wolframite-type scandium tantalate [P2/c]; PET-MAD-S 1.6 (machine-learned potential); unit cell volume 139.5 Å³; number of formula units Z 2
CsNi<sub>20</sub>Sn<sub>4</sub>Te<sub>8</sub> (cesium nickel tin telluride) [P4/mmm]; r2SCAN+rVV10; unit cell volume (33 atoms) 680.8 Å³
MoMnC (molybdenum manganese carbide) [P2/m]; r²SCAN; unit cell volume (Z = 2) 69.78 Å³
LiEu2Ge3 [C2/m]; r²SCAN; unit cell volume 549.6 Å³; number of formula units Z 4; volume per atom 22.90 Å³